Simulation summary

When ilmenite CdSnO3 [R-3] is calculated with BLYP, the volume of the unit cell (hexagonal axes, 30 atoms) is 426.0 Å³.
We ran MACE-MPA-0 (machine-learned potential) on cotunnite-type ZrO2 [Pnma, no. 62] and found that its volume of the unit cell (12 atoms) is 127.1 Å³ and its volume per atom is 10.59 Å³.
When Hg5MgS5Se [Cm, no. 8] is calculated with PET-OMAD-S (machine-learned potential), the volume of the unit cell (24 atoms) is 608.9 Å³.
When In2TeS4 [C2/m] is calculated with r2SCAN+D3(BJ), the volume of the unit cell (14 atoms) is 364.0 Å³.
When InPt2Pd8 [C2/m, no. 12] is calculated with DFT-r2SCAN, the volume of the unit cell is 336.8 Å³ and the number of atoms in the cell is 22.
When BaBe4Si3 [P4/mmm] is calculated with DFT-r2SCAN, the volume of the unit cell (Z = 1) is 133.3 Å³.
When IrTaB [Pnma, no. 62] is calculated with DFT-PBE, the volume of the unit cell (Z = 4) is 151.9 Å³.
We ran SevenNet-0 (machine-learned potential) on RuTaLiSi [F-43m, no. 216] and found that its volume of the unit cell (16 atoms) is 224.3 Å³.
When ordered In0.5Ga0.5S [Cmc21, no. 36] is calculated with r2SCAN+rVV10, the volume of the unit cell is 1149 Å³ and the number of atoms in the cell is 48.
When ZnLa2O4 [Pnma, no. 62] is calculated with r2SCANh, the volume of the unit cell is 481.0 Å³ and the number of formula units Z is 4.
When Pd3Pb2O9 [I23, no. 197] is calculated with DFT-r2SCAN, the volume of the unit cell (Z = 4) is 762.2 Å³.
We ran DFT-r2SCAN on AlTi5 [Cmmm, no. 65] and found that its volume of the unit cell (Z = 2) is 203.8 Å³.
We ran DFT-r2SCAN on MgNiAl4 [Pmma] and found that its volume of the unit cell (Z = 2) is 193.7 Å³.
When Sc4Sr3O9 [R-3, no. 148] is calculated with MACE-MPA-0 (machine-learned potential), the volume of the unit cell (hexagonal axes) is 675.7 Å³, the number of atoms in the cell is 48 and the volume per atom is 14.08 Å³.
We ran DFT-r2SCAN on Al2Ga2BAs5 [R3m, no. 160] and found that its volume of the unit cell (hexagonal axes, 30 atoms) is 632.0 Å³.
When CrTiCa2O6 [P4/mmm, no. 123] is calculated with DFT-PBE, the volume of the unit cell is 112.3 Å³ and the number of atoms in the cell is 10.
We ran DFT (LDA) on Bi2Au2K3Cs [Pm, no. 6] and found that its volume of the unit cell is 271.0 Å³, its number of formula units Z is 1 and its volume per atom is 33.88 Å³.
We ran SevenNet-0 (machine-learned potential) on LiIn4F5 [R-3m, no. 166] and found that its volume of the unit cell (hexagonal axes, 30 atoms) is 520.4 Å³ and its volume per atom is 17.35 Å³.
We ran DFT-r2SCAN on GaNiMgO4 [Imma, no. 74] and found that its volume of the unit cell (28 atoms) is 276.2 Å³.
When Pb3Hg5S8 [P3m1] is calculated with DFT-PBEsol, the volume of the unit cell is 455.2 Å³ and the number of atoms in the cell is 16.
When Zn2TeSe [I-42d] is calculated with PET-OMat-S (machine-learned potential), the volume of the unit cell (16 atoms) is 423.6 Å³.
We ran vdW-DF3-opt2 on Rb3Nb2AsSe11 [Cc] and found that its volume of the unit cell (Z = 4) is 1944 Å³.
When double perovskite OsCaBa2O6 is calculated with PET-OMat-S (machine-learned potential), the volume of the unit cell (40 atoms) is 604.8 Å³.
We ran DFT-PBE on AlCuO2 [I-4m2, no. 119] and found that its volume of the unit cell (Z = 2) is 103.4 Å³.
We ran DFT-PBE on Zn2Li2AsP [P-4m2, no. 115] and found that its volume of the unit cell (6 atoms) is 100.6 Å³.
We ran DFT-HSE06 on AlGa3AsSb3 [Pmm2, no. 25] and found that its volume of the unit cell is 219.2 Å³ and its number of formula units Z is 1.
We ran EAM (force field) on Ag3Pt [Pm-3m, no. 221] and found that its volume of the unit cell is 63.72 Å³ and its number of atoms in the cell is 4.
We ran DFT-PBEsol on Co3MgO4 [Pm, no. 6] and found that its volume of the unit cell is 88.35 Å³ and its number of atoms in the cell is 8.
When Ni3Sb [P63/mmc] is calculated with PBEsol+SOC, the volume of the unit cell (Z = 2) is 99.66 Å³ and the volume per atom is 12.46 Å³.
We ran DFT-r2SCAN on ordered Ta1.5Nb1.5Sn [R32, no. 155] and found that its volume of the unit cell (hexagonal axes) is 446.4 Å³ and its number of atoms in the cell is 24.
When NiCu3Al7 [R3m] is calculated with DFT-r2SCAN, the volume of the unit cell (hexagonal axes, 33 atoms) is 493.0 Å³.
We ran r2SCAN+rVV10 on IrRa2 [Fm-3m, no. 225] and found that its volume of the unit cell (Z = 4) is 442.6 Å³.